DFT results

* Hg4CdSe2Te3 (Imm2), -0.5% biaxial strain in the (010) plane: r2SCAN softest optical mode frequency at q = 0 (negative if unstable) 10.20 cm⁻¹
* AgCu (P-6m2): HSE06 softest optical mode frequency at q = 0 (negative if unstable) 80.35 cm⁻¹
* AlCoMn2 (F-43m), (110) in-plane biaxial strain of +3%: r2SCAN (remark: doubtful: the run may have ended in a false, metastable or unconverged electronic or spin state) softest optical mode frequency at q = 0 (negative if unstable) 128.8 cm⁻¹
* Al2BaSiSe6 (P1), under biaxial strain of +2.4% in the (010) plane, other dimensions fixed: PBEsol softest optical mode frequency at q = 0 (negative if unstable) 41.50 cm⁻¹
* FeBi2 (I4/mcm): r2SCAN softest optical mode frequency at q = 0 (negative if unstable) 54.30 cm⁻¹
* HfRuRhGa (F-43m), +1.5% biaxial strain in the (001) plane: PBEsol softest optical mode frequency at q = 0 (negative if unstable) 163.5 cm⁻¹
* Cu4MgP2 (P42/mnm): SevenNet-0 (machine-learned potential) softest optical mode frequency at q = 0 (negative if unstable) 71.37 cm⁻¹
* AgPd2Hf (I4/mmm): PBEsol softest optical mode frequency at q = 0 (negative if unstable) 113.7 cm⁻¹
* 2H beta-GaSe: HSE06+D3(BJ) softest optical mode frequency at q = 0 (negative if unstable) 23.66 cm⁻¹
* Ni3B2 (Immm): PET-OMat-S (machine-learned potential) softest optical mode frequency at q = 0 (negative if unstable) 183.4 cm⁻¹
* ZrHf2S3Se3 (P3m1), external pressure of 1 GPa: r²SCAN+D3(BJ) softest optical mode frequency at q = 0 (negative if unstable) 21.97 cm⁻¹
* Heusler SnCo2Sc, external pressure of 20 GPa: optB86b-vdW softest optical mode frequency at q = 0 (negative if unstable) 225.1 cm⁻¹
* AlCo2Ni (P4/mmm): MACE-MPA-0 (machine-learned potential) softest optical mode frequency at q = 0 (negative if unstable) 134.1 cm⁻¹
* Al4Co3Ir (P4/mmm): PBEsol softest optical mode frequency at q = 0 (negative if unstable) 103.4 cm⁻¹
* 9R-RuBaO3 (R-3m): r2SCAN softest optical mode frequency at q = 0 (negative if unstable) 70.21 cm⁻¹
* Zn2Pd2Co2ZrHf (P-4m2): SevenNet-l3i5 (machine-learned potential) softest optical mode frequency at q = 0 (negative if unstable) -38.40 cm⁻¹
* CaCdAsH (P63mc): GAM softest optical mode frequency at q = 0 (negative if unstable) 52.95 cm⁻¹
* MnFeGa2 (Fm-3m), on the lattice of MnFeAl2: HSE06 softest optical mode frequency at q = 0 (negative if unstable) 151.8 cm⁻¹
* YMgLaAg (F-43m): PET-MAD-S 1.6 (machine-learned potential) softest optical mode frequency at q = 0 (negative if unstable) 62.82 cm⁻¹
* ZnMgO2 (P4/nmm): PBEsol softest optical mode frequency at q = 0 (negative if unstable) 123.8 cm⁻¹, mean phonon thermal conductivity κ_ph at a temperature of 300 K 13.34 W/mK, in-plane (⊥ c) lattice thermal conductivity at room temperature 14.85 W/mK, mean phonon thermal conductivity κ_ph at room temperature, excluding phonon-isotope scattering 13.57 W/mK
* BiSbSe2Te (P21/m), at 1 GPa: HSE06+D3(BJ) softest optical mode frequency at q = 0 (negative if unstable) 42.60 cm⁻¹
* Ru2Ti (Fd-3m): AM05 softest optical mode frequency at q = 0 (negative if unstable) -52.91 cm⁻¹
* hexagonal perovskite Ta4Ba5O15, uniaxially strained by +0.8% along [1-100]: PET-OMat-S (machine-learned potential) softest optical mode frequency at q = 0 (negative if unstable) 54.88 cm⁻¹
* Ta2Si3C5 (P3m1): PBEsol softest optical mode frequency at q = 0 (negative if unstable) 56.40 cm⁻¹
* AuNiSr4 (P4/mmm): PBEsol softest optical mode frequency at q = 0 (negative if unstable) 26.86 cm⁻¹
* NiPt3Fe2 (C2/m): EAM (force field) softest optical mode frequency at q = 0 (negative if unstable) 72.79 cm⁻¹
* CaBaO2 (P4/mmm): PET-OMat-S (machine-learned potential) softest optical mode frequency at q = 0 (negative if unstable) -205.7 cm⁻¹
* MoNaCsCl6 (P312), (0001) in-plane biaxial strain of -2.4%: r2SCAN softest optical mode frequency at q = 0 (negative if unstable) 20.13 cm⁻¹
* BiLi2Rb4Sb (Amm2), uniaxially strained by -1.5% along [001]: HSE06 softest optical mode frequency at q = 0 (negative if unstable) 41.02 cm⁻¹
* RuIr7 (Fm-3m): GFN1-xTB (tight binding) softest optical mode frequency at q = 0 (negative if unstable) 87.10 cm⁻¹
* AgPd5Te (P4/mmm): PBEsol softest optical mode frequency at q = 0 (negative if unstable) 95.58 cm⁻¹, phonon contribution to the basal-plane electrical resistivity at room temperature 9.692 μΩ cm, ρ_ph(300 K) along c 6.880 μΩ cm, EPC constant λ 0.185, conduction-electron mean free path at room temperature 16.78 nm
* Cu2NbTiSi4 (P4mm): PBEsol softest optical mode frequency at q = 0 (negative if unstable) 143.3 cm⁻¹, phonon contribution to the basal-plane electrical resistivity at room temperature 14.23 μΩ cm, ρ_ph(300 K) along c 61.07 μΩ cm, EPC constant λ 0.142, conduction-electron mean free path at room temperature 17.35 nm